First-principles data

r²SCAN+rVV10 predicts that Cs₆S₄Si (P6₃mc, #186) has a photon-energy span of the hyperbolic band of 0.00 eV, a chroma in the L*a*b* color space of 4, a CIELAB lightness of 34, a CIE a* of 4, a b* of 1 and a lowest of the three principal plasma energies of 0.79 eV. r²SCAN predicts that NbSi (Cmcm) has a photon-energy span of the hyperbolic band of 0.00 eV, a chroma in the L*a*b* color space of 5, a CIELAB lightness of 77, a CIE a* of -1, a b* of 5 and a lowest of the three principal plasma energies of 4.69 eV. r²SCAN predicts that Ga₃PdSr (Cmcm, #63) has a photon-energy span of the hyperbolic band of 0.00 eV, a chroma in the L*a*b* color space of 11, a CIELAB lightness of 82, a CIE a* of -1, a b* of 11 and a lowest of the three principal plasma energies of 3.66 eV. r²SCAN predicts that TiTaMo (I4mm) has a photon-energy span of the hyperbolic band of 0.00 eV, a chroma in the L*a*b* color space of 1, a CIELAB lightness of 79, a CIE a* of 0.00, a b* of 1 and a lowest of the three principal plasma energies of 3.79 eV. r²SCAN predicts that Cd₃Hg (P6₃/mmc, #194) has a photon-energy span of the hyperbolic band of 0.00 eV, a chroma in the L*a*b* color space of 7, a CIELAB lightness of 90.1, a CIE a* of -2, a b* of -6 and a lowest of the three principal plasma energies of 6.96 eV. r²SCAN predicts that AlSr₂Zn₇ (P4̄m2, #115) has a photon-energy span of the hyperbolic band of 0.00 eV, a chroma in the L*a*b* color space of 14, a CIELAB lightness of 86.5, a CIE a* of -7, a b* of 12 and a lowest of the three principal plasma energies of 4.65 eV. r²SCAN predicts that GeHf₂Si (Amm2, #38) has a photon-energy span of the hyperbolic band of 0.00 eV, a chroma in the L*a*b* color space of 1, a CIELAB lightness of 75, a CIE a* of 1, a b* of 1 and a lowest of the three principal plasma energies of 3.31 eV. r²SCAN predicts that Cu₃LiMg₂ (P6₃/mmc, #194) has a photon-energy span of the hyperbolic band of 0.00 eV, a chroma in the L*a*b* color space of 10, a CIELAB lightness of 92, a CIE a* of -1, a b* of 10 and a lowest of the three principal plasma energies of 4.13 eV.